DFT results

Crystal & Space group & Method & Nearest neighbours (Y–O) [Å] & Nearest neighbours (La–O) [Å] & Nearest neighbours (Cu–Te) [Å] \\
\hline
Cu2 La1 O2 Te2 Y1 & P4mm, #99 & DFT (r2SCAN) & 2.28 & 2.39 & 2.64 \\